{"compound": "BiSeI", "space_group": "Cmc21", "method": "r2SCAN+rVV10", "lowest optical vibration at Γ [cm⁻¹]": -9, "highest vibration at Γ, with the longitudinal shift [cm⁻¹]": 193}
{"compound": "Rh2BeH2", "space_group": "I4/mmm", "method": "r²SCAN", "lowest optical vibration at Γ [cm⁻¹]": 82, "highest vibration at Γ, without the longitudinal shift [cm⁻¹]": 817}
{"compound": "defect chalcopyrite CdAl2Te4", "method": "r2SCAN+rVV10", "lowest optical vibration at Γ [cm⁻¹]": 53, "highest vibration at Γ, with the longitudinal shift [cm⁻¹]": 338}
{"compound": "Ca2SbI", "space_group": "R-3m", "method": "r2SCAN+rVV10", "lowest optical vibration at Γ [cm⁻¹]": 54, "highest vibration at Γ, with the longitudinal shift [cm⁻¹]": 226}
{"compound": "PtWN2", "space_group": "P-6m2", "method": "r²SCAN", "lowest optical vibration at Γ [cm⁻¹]": 94, "highest vibration at Γ, without the longitudinal shift [cm⁻¹]": 841}
{"compound": "K2PdTe2", "space_group": "Immm", "method": "r2SCAN+rVV10", "lowest optical vibration at Γ [cm⁻¹]": 20, "highest vibration at Γ, with the longitudinal shift [cm⁻¹]": 207}
{"compound": "sulvanite Cu3NbTe4", "method": "r2SCAN+rVV10", "lowest optical vibration at Γ [cm⁻¹]": 65, "highest vibration at Γ, with the longitudinal shift [cm⁻¹]": 265}
{"compound": "SbAsO3", "space_group": "P21", "method": "r2SCAN+rVV10", "lowest optical vibration at Γ [cm⁻¹]": 67, "highest vibration at Γ, with the longitudinal shift [cm⁻¹]": 847}
{"compound": "NaSbP2Se6", "space_group": "P21", "method": "r2SCAN+rVV10", "lowest optical vibration at Γ [cm⁻¹]": 27, "highest vibration at Γ, with the longitudinal shift [cm⁻¹]": 524, "mean frequency of the polar vibrations [cm⁻¹]": 64}
{"compound": "wurtzite-stannite CZGS", "space_group": "Pmn21", "method": "r2SCAN+rVV10", "lowest optical vibration at Γ [cm⁻¹]": 61, "highest vibration at Γ, with the longitudinal shift [cm⁻¹]": 403}
{"compound": "BaCaCdSb2", "space_group": "Cmc21", "method": "r2SCAN+rVV10", "lowest optical vibration at Γ [cm⁻¹]": 52, "highest vibration at Γ, with the longitudinal shift [cm⁻¹]": 219}
{"compound": "Cs3HgBr5", "space_group": "I4/mcm", "method": "r2SCAN+rVV10", "lowest optical vibration at Γ [cm⁻¹]": 18, "highest vibration at Γ, with the longitudinal shift [cm⁻¹]": 179}
{"compound": "NaGeNbO5", "space_group": "P21/c", "method": "r2SCAN+rVV10", "lowest optical vibration at Γ [cm⁻¹]": 68, "highest vibration at Γ, with the longitudinal shift [cm⁻¹]": 947}
{"compound": "LiSrP", "space_group": "P63/mmc", "method": "r2SCAN+rVV10", "lowest optical vibration at Γ [cm⁻¹]": 95, "highest vibration at Γ, with the longitudinal shift [cm⁻¹]": 452}
{"compound": "TaV3H4", "space_group": "C2/m", "method": "GGA-PBEsol", "lowest optical vibration at Γ [cm⁻¹]": 153, "highest vibration at Γ, without the longitudinal shift [cm⁻¹]": 1627, "frequency of H in step with its own copies [cm⁻¹]": 1389}
{"compound": "LiLaS2", "space_group": "P3m1", "method": "r2SCAN+rVV10", "lowest optical vibration at Γ [cm⁻¹]": 138, "highest vibration at Γ, with the longitudinal shift [cm⁻¹]": 467, "lowest polar vibration [cm⁻¹]": 138, "static birefringence": 1.31}
{"compound": "K2PdSb2", "space_group": "Cmcm", "method": "r2SCAN+rVV10", "lowest optical vibration at Γ [cm⁻¹]": 33, "highest vibration at Γ, with the longitudinal shift [cm⁻¹]": 233}
{"compound": "HgVO3", "space_group": "P-1", "method": "r2SCAN+rVV10", "lowest optical vibration at Γ [cm⁻¹]": 46, "highest vibration at Γ, with the longitudinal shift [cm⁻¹]": 1019, "least principal static permittivity": 11.39}
{"compound": "RuAsP", "space_group": "Pmn21", "method": "r2SCAN+rVV10", "lowest optical vibration at Γ [cm⁻¹]": 142, "highest vibration at Γ, with the longitudinal shift [cm⁻¹]": 470}
{"compound": "alpha-tellurium dioxide", "method": "r2SCAN+D4", "lowest optical vibration at Γ [cm⁻¹]": 58, "highest vibration at Γ, with the longitudinal shift [cm⁻¹]": 802, "least principal static permittivity": 20.29}
{"compound": "BaPdO2", "space_group": "Cmcm", "method": "r2SCAN+rVV10", "lowest optical vibration at Γ [cm⁻¹]": -51, "highest vibration at Γ, with the longitudinal shift [cm⁻¹]": 549}
{"compound": "InSnBr3", "space_group": "R3c", "method": "r2SCAN+rVV10", "lowest optical vibration at Γ [cm⁻¹]": 32, "highest vibration at Γ, with the longitudinal shift [cm⁻¹]": 179, "mean frequency of the polar vibrations [cm⁻¹]": 42}
{"compound": "lead tetrafluorostannate", "space_group": "Aem2", "method": "r2SCAN+rVV10", "lowest optical vibration at Γ [cm⁻¹]": 33, "highest vibration at Γ, with the longitudinal shift [cm⁻¹]": 434, "least principal static permittivity": 12.77}
{"compound": "β-bismuth(III) oxide", "method": "r2SCAN+rVV10", "lowest optical vibration at Γ [cm⁻¹]": 29, "highest vibration at Γ, with the longitudinal shift [cm⁻¹]": 649, "mean frequency of the polar vibrations [cm⁻¹]": 86}